[DFT (r2SCAN)] Hf2BN [Cmcm]: M_tot = 0.00 μB per formula unit